BiKO3(0001) surface [#163]
functional: DFT-r2SCAN
E_vac − E_VBM: 4.70 eV

HfAg2CaF8 [#47]
functional: DFT-r2SCAN
remark: has imaginary modes
largest imaginary phonon frequency: -117 1/cm
max. phonon frequency: 551 1/cm

C10H12N2O2 [P-1]
functional: r²SCAN+rVV10
single-crystal elastic constant C24: 0.1 GPa
single-crystal elastic constant C25: 0.4 GPa
single-crystal elastic constant C26: -1.4 GPa
single-crystal elastic constant C34: 1.2 GPa
single-crystal elastic constant C35: -4.0 GPa
single-crystal elastic constant C36: -0.8 GPa

PtZr3 [#223]
functional: DFT-r2SCAN
remark: metallic, and in good metals electrons carry most of the heat
electronic thermal conductivity at 300 K from the Wiedemann–Franz law (PBEsol): 10 W m-1 K-1
Pugh's ductility index (B/G): 4.55
P-wave velocity V_P: 4.29 km s⁻¹
transverse sound velocity: 1.77 km s⁻¹
mean sound velocity v_m: 2.00 km s⁻¹
Debye temperature T_D: 219 K
minimum lattice thermal conductivity: 0.59 W m-1 K-1

AlPt2Zr2Sb [#122]
functional: DFT-r2SCAN
powder d_eff: 35.9 pm/V
largest second-harmonic generation d coefficient for all-parallel polarisations: 49.0 pm/V
Miller's ratio: 0.011 pm/V

Cu on SiGe(110)
functional: DFT-r2SCAN
areal energy density of the interface: 0.90 J/m2

VCoNiAl [F-43m]
functional: DFT-r2SCAN
minimum Co–Al interatomic distance: 2.50 Å
minimum V–Co interatomic distance: 2.50 Å
minimum V–Ni interatomic distance: 2.50 Å

Zn3Au2Gd [#191]
functional: DFT-r2SCAN
absolute value of eQV_zz/h at the zinc nucleus: 12.3 MHz
highest pure quadrupole resonance frequency of zinc: 3.25 MHz